Be5Fe (F-43m), in the ferromagnetic phase / r2SCAN / volume 8 Å³ per atom
Lu2Zr3C2O4 (P-3m1) / r2SCAN / volume 13 Å³ per atom
Ag2MgSiO4 (Pc), neutral O vacancy defect / HSE06 / vacancy-induced Δμ_tot 0.00 μ_B
MgCdTe2 (Cm), negative charge carriers (e⁻) / r2SCAN + SOC / max. power factor/τ (T = 300 K) 1.6 ×10¹⁰ W/(m K² s) / max. power factor/τ (T = 600 K) 4.3 ×10¹⁰ W/(m K² s) / max. power factor/τ (T = 900 K) 11 ×10¹⁰ W/(m K² s)
HfPt5Zn4 (P4/mmm) / r2SCAN / lightness in the CIE L*a*b* color space 80 / a* value 4 / b* 10 / C*ab 11
SrO3 (Aea2), Cl substituting for O, on the 8b lattice site at 0.12, 0.14, 0.62 / r2SCAN with HSE06 band edges (remark: further charges may be stable) / 300 K emission peak width (FWHM) for capture of a CBM electron by the 0 charge state 0.78 eV
CuSnAsS4 (Imma), neutral S vacancy defect (2-fold site), 28-atom host supercell / optPBE-vdW / computed highest occupied to lowest unoccupied eigenvalue gap 0.000 eV
SrLaCu2Sb2 (P-3m1) / r2SCAN+rVV10 / volume-normalised absorption cross-section of a small spherical particle in water over 400–700 nm 14 μm²/μm³ / volume-normalised absorption cross-section of a small spherical particle in water over 700–1350 nm 2.6 μm²/μm³
a-Zr0.67Lu0.33O0.734N0.734 / r2SCAN+rVV10 (remark: a learned potential made the glass) / average Born effective charge of Lu 3.67 e / average Born effective charge of N -3.31 e / average Born effective charge of O -2.71 e / average Born effective charge of Zr 4.77 e
Sc2Pd5Au5 (C2/m) / r2SCAN (remark: metallic, and in good metals electrons carry most of the heat) / Pugh's ratio B/G 3.31 / longitudinal sound velocity 4.01 km/s / shear wave velocity 1.86 km/s / mean sound velocity vm 2.10 km/s / Debye temperature θD 245 K / theoretical minimum κL 0.66 W m-1 K-1
MnPd5 (P-62m), shear strain of +4.5% between the [1-100] and [11-20] directions / PBEsol (remark: not the ground state) / magnetic moment 0.8 μ_B/atom
TbNiGe2 (Cmcm) / r2SCAN / phonon energy at which the cumulative resistivity at 77 K reaches 50% of its total 12 meV
Mg2Mn3ScS8 (C2/m), neutral Mg vacancy, Mg-rich / r2SCAN / formation enthalpy 3.7 eV
Rb2Sc(IO3)6 (R-3) / r2SCAN / unscreened plasma frequency 0.65 eV / RMS Fermi velocity 0.83 ×10⁵ m/s / product of resistivity and mean free path 101 ×10⁻¹⁶ Ω m² / minimum plasma frequency 0.58 eV / maximum Drude plasma frequency 0.68 eV / ρ × λ (best axis) 93.7 ×10⁻¹⁶ Ω m²
tin dibromide (SnBr2) (P6_3/m) / r2SCAN+rVV10 / CBM effective mass 0.65 m_0
gadolinium bromide tungstate (GdWO4Br) (P-1), 300 K / r2SCAN / median heat-carrier speed 1.4 km/s